Compound, Space group, System, Theory, Remark, Result, experiment
TiTe₃, No. 11, -, DFT (LDA), -, average DOS within approximately ±0.4 eV of the Fermi level 0.408 states/eV per atom, -
ZnMg₂N₂, No. 139, Mg-on-Zn antisite, r2SCAN with HSE06 band edges, further charges may be stable, charge-state transition level (+2/0) referenced to the VBM 0.35 eV; charge-state transition level (+2/0) under the CBM 0.98 eV, -
Sr8Cu3In4N5, Immm, "(001) surface, ending in CuN (out of CuIn2N) over 2 Sr", DFT (r2SCAN), -, vacuum work function 3.90 eV, -
CeHo2TmN4, P2/m, -, DFT (r2SCAN), -, shortest Ho–N distance 2.43 Å; shortest Tm–N distance 2.43 Å; shortest Ce–N distance 2.45 Å, -
CuMgBa, No. 129, -, DFT-PBEsol, -, cell volume per atom 28.3 Å³/atom, -
MoV₂N₃, No. 189, -, DFT (r2SCAN), -, B_0 361 GPa, -
In₃AgSe₅, No. 1, -, r2SCAN+SOC, "The undoped crystal's own electrons and holes change the coefficient by 10 μV/K or more up to 10¹⁸ per cm³ at 900 K, and the second set's often at heavier doping and lower temperature too. Those values hang on the gap, and on giving electrons and holes the same relaxation time. r2SCAN usually makes a gap too narrow. HSE06 gives these bands a gap of 1.28 eV", intrinsic conductivity per unit relaxation time (σ/τ) at T = 600 K 0.00093 ×10¹⁸ per Ω m s; intrinsic conductivity per unit relaxation time (σ/τ) at T = 900 K 0.030 ×10¹⁸ per Ω m s, -
Mg₈B₅N₁₀I, No. 74, at 600 kelvin, DFT (r2SCAN), -, median mean free path of heat-carrying phonons 13 nm; median speed of heat-carrying phonons 2.5 km s⁻¹; median lifetime of heat-carrying phonons 4.8 ps, -
NpSc₂O₆, No. 136, -, DFT (r2SCAN), -, electron density-of-states effective mass 19 mₑ; conduction-band effective DOS at room temperature 2e+21 cm^-3; energy offset of the next same-spin conduction band 0.00 eV; hole density-of-states effective mass 30 mₑ; N_V (300 K) 4.2e+21 cm^-3; splitting between the top valence band and the next same-spin band 0.00 eV, -
IrCo₈, No. 139, -, r2SCAN+SOC, -, MAE per unit volume -1.14 MJ/m³; magnetic anisotropy energy (MAE) -0.091 meV per magnetic atom; spin magnetization 1.83 T, -
TaRh2Au, P4/mmm, -, DFT (r2SCAN), -, average interband dielectric loss factor ε″ over the 800–2500 nm band 28, -
BiMgBa₂Sb, No. 36, at 300 kelvin, r2SCAN+rVV10, -, phonon frequency below which 50% of the heat is carried for a grain size of 100 nm 36 cm^-1; phonon frequency below which 90% of the heat is carried for a grain size of 100 nm 80 cm^-1, -
Ag₂HPO₄, No. 151, -, r2SCAN shifted to the HSE06 gap, -, n(E ⊥ c) at 589 nm 1.87; n_c(589 nm) 1.86, "Ag2HPO4 (phase not stated): refractive index = 1.8036 (single crystal, at 589 nm, in the basal plane, hexagonal, relative to air), refractive index = 1.7983 (single crystal, at 589 nm, along c, hexagonal, relative to air)"
Al₃Pd₂Ca, No. 63, -, DFT (r2SCAN), -, imaginary part of the interband dielectric function at 3 eV 12; imaginary part of the interband dielectric function at 5 eV 6.4, -
HgSbAs, P3m1, -, r2SCAN+D4, -, cell volume per atom 26.1 Å³/atom, -
K-phase YSiO2N, C2/c, -, DFT (r2SCAN), -, shortest Si–O distance 1.64 Å; shortest Si–N distance 1.69 Å; shortest Y–O distance 2.23 Å, -